Computed values

formula; symmetry; system; method; remark; midgap formation energy [eV]
monoclinic Cd3Se2S; Cc; S vacancy, Δμ at the growth limit of lowest defect ΔHf; r2SCAN+rVV10 with HSE06 band edges; further charges may be stable; 1.22
BaAgScSe3; P21/m; Ba on Sc's site, in the growth that favours it most; r2SCAN+rVV10 with HSE06 band edges; -; 1.28
ZnSiSb2; I-42d; O on Sb's site, in the growth that favours it most; r2SCAN+rVV10 with HSE06 band edges; further charges may be stable; 2.80
monoclinic Be2Ge2As3P; C2; interstitial H atom, Δμ at the growth limit of lowest defect ΔHf; r2SCAN with HSE06 band edges; -; 1.99
monoclinic TaVO5; P2_1/c; native O interstitial, Δμ at the growth limit of lowest defect ΔHf; r2SCAN with HSE06 band edges; -; 2.51
cubic MgCd3O4; P-43m; native Mg interstitial, Δμ at the growth limit of lowest defect ΔHf; r2SCAN with HSE06 band edges; further charges may be stable; -0.50
Cu2ZnSiTe3S; Cm; Zn vacancy, in the growth that favours it most; r2SCAN with HSE06 band edges; further charges may be stable; 0.28
HT-clinoenstatite magnesium metasilicate; -; P substituting for Si, Δμ at the growth limit of lowest defect ΔHf; r2SCAN with HSE06 band edges; -; 0.37